Within r²SCAN, Hf2Fe2Ir2GaAl (P-4m2) is found to have an incompressibility of 216 GPa.

the interface of AlN on GaN(0001) was studied in HSE06, where its valence band offset (AlN relative to GaN) equals -0.48 eV and its conduction band offset (AlN relative to GaN) equals 1.39 eV.

Ge5C3 (P-4m2) was studied in HSE06, where its theoretical electronic band gap equals 0.00 eV.

The (001) surface of Y3ScIn12 (P4/mmm) (ending in 2 In over ScIn) was studied in r²SCAN, where its electron work function equals 4.25 eV.

Within r²SCAN, LaAm4N5 (I4/m) is found to have a cell volume per atom of 16.2 A^3/atom.

ScInCS (P2/m) (+1% uniaxial strain parallel to [001]) was studied in HSE06, where its theoretical electronic band gap equals 0.00 eV.

Within PBE0, Ba2ZnSi2O7 (C2/c) is found to have a lattice constant a of 8.446 Å, a length of lattice vector b of 10.750 Å, a c of 8.462 Å and an interaxial angle β of 110.88 degrees.

Within r2SCAN+rVV10, RbYbS2 (R-3m) is found to have a zz component of the Rb electric-field-gradient tensor in its principal axis system of -7.30 ×10²¹ V/m², an EFG asymmetry parameter η at the Rb site of 0.00, a magnitude of the Rb quadrupole coupling constant of 23.6 MHz, a highest NQR transition frequency for Rb of 11.8 MHz, a zz component of the S electric-field-gradient tensor in its principal axis system of 1.64 ×10²¹ V/m² and an EFG asymmetry parameter η at the S site of 0.06.

CdAlSbTe (R3m) was studied in r2SCAN+rVV10, where its mass per unit volume equals 5.11 g/cm^3, its ΔE vs. competing phases equals 15 meV/atom and its cohesive energy equals 2.96 eV/atom.

Within r²SCAN, Ba5Al (C2/m) (remark: metallic, and in good metals electrons carry most of the heat) is found to have a Pugh ratio (K/G) of 1.44, a longitudinal acoustic velocity of 2.35 km s⁻¹, a shear wave velocity of 1.41 km s⁻¹, an average acoustic velocity of 1.56 km s⁻¹, a ΘD of 121 K and a κ_min of 0.20 W/(m·K).

Ti2MnFePt2Ga2 (P-4m2) was studied in r²SCAN, where its mean ε2 over 800–2500 nm (interband only, no Drude term) equals 31.

Si substituting for As (site 5 of 5) in In8PAs7 (Pmm2) (1 in 14) was studied in r²SCAN, where its substitution energy equals 1.79 eV.

Li8NpTe6 (R-3) was studied in r2SCAN+rVV10, where its average electron effective mass equals 7.90 m_0.

An antimony-for-tin substitution (SbSn) in Mg2SnSiP4 (I-4) was studied in r2SCAN with HSE06 band edges, where its number of singly occupied orbitals in the +1 charge state equals 0.00, its number of singly occupied orbitals in the 0 charge state equals 1 and its number of singly occupied orbitals in the -1 charge state equals 0.00.

Zr4ON3 (Cmmm) was studied in r²SCAN, where its cell volume per atom equals 12.1 A^3/atom.

KHgI3·H2O (Pna21) was studied in r2SCAN+rVV10 shifted to the HSE06 gap, where its long-wavelength index of refraction equals 2.04, its optical permittivity ε_opt equals 4.16, its RI at 589 nm equals 2.17, its long-wavelength Δn equals 0.124, its birefringence at 589 nm equals 0.139 and its lowest photon energy with direct absorption coefficient α_dir ≥ 1 μm⁻¹ equals 2.70 eV.

Within r²SCAN, monoclinic Gd2MoO6 is found to have an n-type DOS effective mass of 11 m_0, an effective density of states in the conduction band at 300 K of 9.2e+20 cm⁻³, an energy of the next same-spin conduction band above the lowest conduction band of 0.01 eV, a hole effective mass mp* of 2.8 m_0, a DOS effective mass m*_DOS (holes) of 6.4 m_0 and a hole effective density of states (Nv) at 300 K of 4.1e+20 cm⁻³.

FeTaSe3 (P21/m) was studied in r2SCAN+rVV10, where its sliding energy barrier equals 3.26 meV/Å² and its barrier height for layer gliding (at the higher-barrier gap where there are two) equals 3.26 meV/Å².

VNi (Pmma) was studied in r²SCAN, where its theoretical electronic band gap equals 0.00 eV.

the Ca2PdAu (110) surface (Fm-3m) (12.5 Å thick) was studied in LDA, where its theoretical electronic band gap equals 0.00 eV.

Within r²SCAN, rhombohedral boron carbide is found to have a non-SOC r2SCAN band gap of 1.79 eV. As measured, B4C (R-3m) has a band gap of 2.1 eV (rhombohedral, 298 K, listed as direct).

Tl3Ce2YSe6 (C2/m) was studied in r2SCAN+rVV10, where its number of electrons in occupied 4d states per Y atom equals 1.7, its number of electrons in occupied 4p states per Se atom equals 4.6 and its mean energy of the filled selenium 4p states measured from the valence band edge equals -2.85 eV.

Within r2SCAN0, Nd3Ni13B2 (P6/mmm) is found to have a formation energy from the elements of -0.30 eV/atom.

Within HSE06 with spin–orbit coupling, electrons in half-Heusler LiInSn (F-43m) is found to have a thermoelectric power at 600 K and a carrier density of 1e+18 cm⁻³ of -49 μV/K, a thermoelectric power at 600 K and a carrier density of 1e+19 cm⁻³ of -54 μV/K, a thermoelectric power at 600 K and a carrier density of 1e+20 cm⁻³ of -80 μV/K and a thermoelectric power at 600 K and a carrier density of 1e+21 cm⁻³ of -65 μV/K.